When TlTbTe2 (space group R-3m) is calculated with r2SCAN+rVV10, the unit cell volume (hexagonal axes, Z = 3) is 409.8 Å³.
When CuCo2S3 (space group Imm2) is calculated with DFT-r2SCAN, the volume of the unit cell is 207.6 Å³ and the number of formula units Z is 2.
When Ta2PdAu3 (space group P4mm) is calculated with r2SCAN+SOC, the unit cell volume is 100.7 Å³ and the number of formula units Z is 1.
We ran DFT-PBEsol on Rh3Li2 (space group R-3m) and found that its conventional cell volume (hexagonal axes) is 209.8 Å³ and its number of atoms in the cell is 15.
We ran r2SCAN+D3(BJ)-ATM on MgPd2Al (space group Fm-3m) and found that its unit cell volume (Z = 4) is 234.9 Å³.
We ran PET-OMAD-S (machine-learned potential) on In2ScAl5N8 (space group Cm) and found that its volume of the unit cell (32 atoms) is 385.7 Å³.
When Li2CeSmSe4 (space group P2/m) is calculated with DFT-r2SCAN, the unit cell volume is 198.7 Å³ and the number of formula units Z is 1.
When NiAs-type NbS (space group P63/mmc) is calculated with DFT-PBEsol, the volume of the unit cell (4 atoms) is 60.50 Å³ and the volume per atom is 15.13 Å³.
When InB2AlP4 (space group Pm) is calculated with PET-OMat-S (machine-learned potential), the unit cell volume is 137.4 Å³ and the number of formula units Z is 1.
When La3GaIn2 (space group P4/mmm) is calculated with DFT-r2SCAN, the unit cell volume (6 atoms) is 177.4 Å³.
When Ca2NiNbO6 (space group P2_1/m) is calculated with r2SCAN+U, the conventional cell volume is 228.8 Å³, the number of formula units Z is 2 and the volume per atom is 11.44 Å³.
We ran r2SCAN+rVV10 on RhSeF (space group C2/m) and found that its cell volume V is 200.3 Å³ and its number of formula units Z is 4.
We ran DFT (LDA) on A15 Mo3Al (space group Pm-3n) and found that its volume of the unit cell is 118.0 Å³ and its number of formula units Z is 2.
When Na3VO2F4 (space group Pc) is calculated with DFT-r2SCAN, the volume of the unit cell (20 atoms) is 242.4 Å³.
We ran DFT-PBE on Zr9Ni2P4 (space group P4/mbm) and found that its volume of the unit cell is 536.1 Å³ and its number of atoms in the cell is 30.
We ran DFT (LDA) on h-TiAl2 and found that its volume of the unit cell is 181.8 Å³, its number of atoms in the cell is 12 and its volume per atom is 15.15 Å³.
When Ga4O5 (space group Cm) is calculated with DFT-r2SCAN, the unit-cell volume (144 atoms) is 1637 Å³.
We ran MS-B86bl on γ-iron and found that its volume of the unit cell (4 atoms) is 47.65 Å³.
When Pb2HfZrO6 (space group P1) is calculated with DFT-r2SCAN, the unit cell volume is 144.6 Å³ and the number of atoms in the cell is 10.
We ran vdW-DF3-opt2 on orthorhombic heptachromium tricarbide and found that its cell volume (Z = 4) is 369.2 Å³ and its volume per atom is 9.230 Å³.
When C15 SrPt2 is calculated with DFT-r2SCAN, the unit cell volume is 481.5 Å³ and the number of formula units Z is 8.
We ran DFT-r2SCAN on LiGaP2S6 (space group R3) and found that its unit cell volume (hexagonal axes, 30 atoms) is 624.6 Å³.
When PbMn3V4O12 (space group Im-3) is calculated with DFT-PBE, the cell volume (Z = 2) is 419.8 Å³.
When Sc2SbTe (space group P4/mmm) is calculated with DFT-HSE06, the volume of the conventional unit cell is 100.3 Å³ and the number of atoms in the cell is 4.
When Hg4SSeTe2 (space group Amm2) is calculated with PET-OMat-S (machine-learned potential), the unit cell volume (16 atoms) is 524.6 Å³.
When chalcopyrite silver gallium selenide (space group I-42d) is calculated with vdW-DF-cx, the unit cell volume is 394.2 Å³, the number of atoms in the cell is 16 and the volume per atom is 24.64 Å³.
When Ga3SbN3As (space group P3m1) is calculated with MACE-MPA-0 (machine-learned potential), the cell volume V is 129.0 Å³ and the number of atoms in the cell is 8.
We ran DFT-r2SCAN on Th2Al (space group I4/mcm) and found that its cell volume V is 338.8 Å³, its number of formula units Z is 4 and its volume per atom is 28.23 Å³.
We ran PET-MAD-S 1.6 (machine-learned potential) on Hg2Be4S3Se3 (space group P3m1) and found that its volume of the conventional unit cell is 232.0 Å³, its number of formula units Z is 1 and its volume per atom is 19.33 Å³.
We ran DFT-r2SCAN on LaRh4As3 (space group P4/mmm) and found that its unit cell volume is 142.6 Å³ and its number of atoms in the cell is 8.
When lanthanum niobate (space group Cmc2_1) is calculated with rMS-RPBEl, the unit-cell volume (24 atoms) is 337.6 Å³.
When SnCuO2 (space group P4mm) is calculated with optB88-vdW (remark: doubtful: it relaxed to a cell whose proportions differ from the given one's by over 8%), the unit cell volume is 60.64 Å³ and the number of atoms in the cell is 4.